At the SevenNet-l3i5+D3(BJ) (machine-learned potential) level, CuC2N3 [Cmcm, no. 63] (remark: doubtful: it relaxed to a cell whose proportions differ from the given one's by over 8%) shows a volume of the unit cell (24 atoms) of 301.8 Å³.
At the r²SCAN+rVV10 level, BaSr2Te3 [Immm] shows a volume of the conventional unit cell (Z = 2) of 469.3 Å³.
At the CHGNet 0.3.0 (machine-learned potential) level, cubic HfPbO3 [Pm-3m, no. 221] shows a volume of the unit cell (5 atoms) of 71.68 Å³.
According to r²SCAN+SOC, Au2Sr2Sb [Immm, no. 71] has a unit cell volume of 274.1 Å³ and a number of atoms in the cell of 10.
At the MACE-MPA-0 (machine-learned potential) level, Y2CN2O2 [P63/mmc] shows a cell volume V (14 atoms) of 200.4 Å³.
At the DFT (PBEsol) level, MgGeSbAsO8 [Cm, no. 8] shows a volume of the unit cell of 286.0 Å³ and a number of formula units Z of 2.
At the DFT (PBEsol) level, Ag2B2TeS2Se [C2] shows a cell volume V (16 atoms) of 286.0 Å³.
At the r2SCAN meta-GGA level, RuTlCsCl6 [F-43m, no. 216] shows a unit cell volume (Z = 4) of 1006 Å³.
According to PET-MAD-S 1.6 (machine-learned potential), Ca3HgF8 [Pm-3m] has a unit cell volume (Z = 1) of 164.8 Å³ and a volume per atom of 13.73 Å³.
At the r2SCAN meta-GGA level, GaPd2Mg [Fm-3m, no. 225] shows a conventional cell volume (Z = 4) of 238.1 Å³.
At the PBE+D3 level, cubic perovskite MnKF3 shows a unit cell volume (Z = 1) of 75.45 Å³ and a volume per atom of 15.09 Å³.
At the PET-MAD-S 1.6 (machine-learned potential) level, InBNSb [R3m] shows a unit-cell volume (hexagonal axes) of 208.4 Å³ and a number of atoms in the cell of 12.
According to PET-OMAD-S+D3(BJ) (machine-learned potential), In2K2IBr5 [P1, no. 1] (remark: doubtful: it relaxed to a cell whose proportions differ from the given one's by over 8%) has a volume of the unit cell of 340.2 Å³ and a number of atoms in the cell of 10.
According to PET-OMat-S (machine-learned potential), InNaO2 [R-3m, no. 166] has a unit-cell volume (hexagonal axes) of 154.8 Å³, a number of atoms in the cell of 12 and a volume per atom of 12.90 Å³.
According to DFT (PBEsol), Al3B2As5 [R3m, no. 160] has a unit cell volume (hexagonal axes) of 572.4 Å³ and a number of formula units Z of 3.
According to DFT (PBEsol), NbCrCa2O6 [C2/m, no. 12] has a volume of the unit cell (Z = 2) of 226.7 Å³.